HSE06, on the structure from r2SCAN, of the electrons alone, at long wavelengths run on lithium cyanamide (Li2CN2) (I4/mmm) finished: index of refraction calculated with HSE06 = 1.616, Δn (HSE06) = 0.424
HSE06, on the structure from r2SCANh, of the electrons alone, at long wavelengths run on CaHgO2 (R-3m) finished: index of refraction calculated with HSE06 = 1.913, Δn (HSE06) = 0.259